As measured, MgCr2O4 (Fd-3m) has a heat capacity of 127 J/(mol K) (spinel, 298 K). At the PET-OMat, quasi-harmonic to first order, at constant pressure, on a structure that the potential relaxed and DFT didn't level, MgCr2O4 (Fd-3m) shows a heat capacity at constant pressure at 300 K by a learned potential of 128.1 J/(mol K).
At the a learned potential, quasi-harmonic to first order, at constant pressure, on a structure that the potential relaxed and DFT didn't level, tetragonal Pd3Cd4Ga (I4/mcm, No. 140) shows a heat capacity at constant pressure at 300 K by a learned potential of 199.2 J/(mol K).
At the a learned potential, quasi-harmonic to first order, at constant pressure, on a structure that the potential relaxed and DFT didn't level, TaNbSn (Cmcm) shows a heat capacity at constant pressure at 300 K by a learned potential of 72.3 J/(mol K).
At the PET-MAD, quasi-harmonic to first order, at constant pressure (on a structure that the potential relaxed and DFT didn't) level, LaYSi2O7 (C2) shows a heat capacity at constant pressure at 300 K by a learned potential of 195 J/(mol K).